Calculated properties

1. Rb2AlH5 [P4/mmm]: r²SCAN total magnetic moment per formula unit 0.00 μB
2. YCr5Fe7 [Imm2]: GGA-PBEsol total magnetic moment per formula unit 6.73 μB
3. α-gadolinium dicarbide: rev-vdW-DF2 (remark: in its own antiferromagnetic order) total magnetic moment per formula unit 0.00 μB
4. Rb3Mn2Br8 [R-3m]: r2SCAN+U+rVV10 total magnetic moment per formula unit 9.00 μB
5. Ba2YInTe5 [Cmc2_1]: HSE06 total magnetic moment per formula unit 0.00 μB
6. LaFe2Si [P6_3/mmc]: WC (remark: another spin order may be lower) total magnetic moment per formula unit 2.66 μB
7. Y4Rh6PtGe6 [Im-3m]: r²SCAN total magnetic moment per formula unit 0.00 μB
8. V2MnFe [P4/mmm]: LAK (remark: doubtful) total magnetic moment per formula unit 0.92 μB
9. fcc niobium dihydride: r²SCAN total magnetic moment per formula unit 0.00 μB
10. Ti2Ta [P6/mmm]: r²SCAN total magnetic moment per formula unit 0.00 μB
11. low-temperature trivanadium pentoxide: HSE06 total magnetic moment per formula unit 1.00 μB
12. Ba3Tm4O9 [R3]: r²SCAN (remark: 4f moments left out) total magnetic moment per formula unit 0.00 μB